1. largely disordered La3Cu on amorphous Al2O3 with 4.5 O/nm² between them: DFT (r2SCAN) (remark: a learned potential made the glass) Φm of the separated electrode 2.829 eV
2. Pt3Ni–a-ZrO2 interface: DFT (r2SCAN) (remark: a learned potential made the glass) Φm of the separated electrode 5.24 eV, rigid work of separation 1.74 J/m²
3. crystalline NbAlC2 on amorphous Al2O3 with 2 O/nm² between them: DFT (r2SCAN) (remark: a learned potential made the glass) Φm of the separated electrode 4.643 eV, rigid work of separation 2.655 J/m²
4. crystalline Au3Ni–a-Al2O3 interface, interfacial oxygen 4.5 nm⁻²: DFT (r2SCAN) (remark: a learned potential made the glass) Φm of the separated electrode 6.122 eV, rigid work of separation 1.759 J/m²